| formula | symmetry | theory | volume [Å³ per atom] |
|---|---|---|---|
| Cd5ZnSSe5 | R3, rhombohedral | r2SCAN meta-GGA | 27.2 |